When FeCuSb in P4/nmm, No. 129 is calculated with rVV10, the conventional cell volume is 98.95 Å³ and the number of atoms in the cell is 6.
We ran HSE on GaAgClBr3 in P1, No. 1 and found that its conventional cell volume is 211.5 Å³, its number of atoms in the cell is 6 and its volume per atom is 35.25 Å³.
When Fe4Rh5In in P4/mmm is calculated with r²SCAN, the conventional cell volume is 140.6 Å³ and the number of formula units Z is 1.
We ran r²SCAN on Zn4BeSe5 in I-4, No. 82 and found that its conventional cell volume is 429.9 Å³ and its number of formula units Z is 2.
We ran PET-OMat-S (machine-learned potential) on CoNiSi in Pnma and found that its conventional cell volume is 129.6 Å³, its number of formula units Z is 4 and its volume per atom is 10.80 Å³.
We ran GGA-PBEsol on GaAuSTe in I212121, No. 24 and found that its conventional cell volume is 397.4 Å³ and its number of formula units Z is 4.
When In3CuP2S2 in P-4m2, No. 115 is calculated with HSE, the conventional cell volume is 188.8 Å³, the number of atoms in the cell is 8 and the volume per atom is 23.60 Å³.
When rocksalt ThAs is calculated with PET-MAD-S 1.6 (machine-learned potential), the conventional cell volume is 217.9 Å³ and the number of atoms in the cell is 8.